Computed values

According to r2SCAN+U, CuNi₂O₄ (Fd-3m) has an intensity reflection coefficient at 450 nm of 26 %, an intensity reflection coefficient at 550 nm of 24 %, an intensity reflection coefficient at 633 nm of 41 % and an intensity reflection coefficient at 650 nm of 44 %.

At the r2SCAN meta-GGA level, Cu₂Zn₃Zr (P6/mmm) shows an intensity reflection coefficient at 450 nm of 45 %, an intensity reflection coefficient at 550 nm of 50 %, an intensity reflection coefficient at 633 nm of 60 % and an intensity reflection coefficient at 650 nm of 61 %.

At the r2SCAN meta-GGA level, Ca2Pt4ZnAl3 (P-4m2) shows an intensity reflection coefficient at 450 nm of 57 %, an intensity reflection coefficient at 550 nm of 65 %, an intensity reflection coefficient at 633 nm of 67 % and an intensity reflection coefficient at 650 nm of 68 %.

According to r2SCAN meta-GGA, Au₂La₃Sn₄ (C2/m) has an intensity reflection coefficient at 450 nm of 47 %, an intensity reflection coefficient at 550 nm of 45 %, an intensity reflection coefficient at 633 nm of 47 % and an intensity reflection coefficient at 650 nm of 48 %.

At the r2SCAN meta-GGA level, AuNV₂ (R-3m) shows an intensity reflection coefficient at 450 nm of 56 %, an intensity reflection coefficient at 550 nm of 58 %, an intensity reflection coefficient at 633 nm of 56 % and an intensity reflection coefficient at 650 nm of 56 %.

At the r2SCAN meta-GGA level, SrPtCuGe2 (I-4m2) shows an intensity reflection coefficient at 450 nm of 40 %, an intensity reflection coefficient at 550 nm of 31 %, an intensity reflection coefficient at 633 nm of 47 % and an intensity reflection coefficient at 650 nm of 47 %.

According to r2SCAN+rVV10, As₂CaRa (P-6m2) has an intensity reflection coefficient at 450 nm of 28 %, an intensity reflection coefficient at 550 nm of 29 %, an intensity reflection coefficient at 633 nm of 28 % and an intensity reflection coefficient at 650 nm of 29 %.

At the r2SCAN+rVV10 level, Au₂BiSb (R-3m) shows an intensity reflection coefficient at 450 nm of 84 %, an intensity reflection coefficient at 550 nm of 80 %, an intensity reflection coefficient at 633 nm of 76 % and an intensity reflection coefficient at 650 nm of 77 %.

At the r2SCAN meta-GGA level, Al₁₆Mg₁₃ (I-43m) shows an intensity reflection coefficient at 450 nm of 87 %, an intensity reflection coefficient at 550 nm of 87 %, an intensity reflection coefficient at 633 nm of 85 % and an intensity reflection coefficient at 650 nm of 85 %.

According to r2SCAN meta-GGA, GeZnZr (I4/mmm) has an intensity reflection coefficient at 450 nm of 47 %, an intensity reflection coefficient at 550 nm of 46 %, an intensity reflection coefficient at 633 nm of 47 % and an intensity reflection coefficient at 650 nm of 48 %.

According to r2SCAN meta-GGA, Sn₂Y₃Zn₉ (Immm) has an intensity reflection coefficient at 450 nm of 56 %, an intensity reflection coefficient at 550 nm of 55 %, an intensity reflection coefficient at 633 nm of 57 % and an intensity reflection coefficient at 650 nm of 59 %.

At the r2SCAN meta-GGA level, Cu₃InSr₂ (Fmmm) shows an intensity reflection coefficient at 450 nm of 52 %, an intensity reflection coefficient at 550 nm of 61 %, an intensity reflection coefficient at 633 nm of 65 % and an intensity reflection coefficient at 650 nm of 66 %.

According to r2SCAN meta-GGA, La₂Ni₄PtSb₃ (P-4m2) has an intensity reflection coefficient at 450 nm of 39 %, an intensity reflection coefficient at 550 nm of 45 %, an intensity reflection coefficient at 633 nm of 49 % and an intensity reflection coefficient at 650 nm of 50 %.

According to r2SCAN meta-GGA, In₃Sc₂Zn₃ (Pmmm) has an intensity reflection coefficient at 450 nm of 59 %, an intensity reflection coefficient at 550 nm of 64 %, an intensity reflection coefficient at 633 nm of 61 % and an intensity reflection coefficient at 650 nm of 60 %.

According to r2SCAN meta-GGA, BiCa₆Si₂ (Immm) has an intensity reflection coefficient at 450 nm of 51 %, an intensity reflection coefficient at 550 nm of 40 %, an intensity reflection coefficient at 633 nm of 39 % and an intensity reflection coefficient at 650 nm of 40 %.

At the r2SCAN meta-GGA level, LuO₄S₅U₄ (I4/mmm) shows an intensity reflection coefficient at 450 nm of 25 %, an intensity reflection coefficient at 550 nm of 23 %, an intensity reflection coefficient at 633 nm of 20 % and an intensity reflection coefficient at 650 nm of 19 %.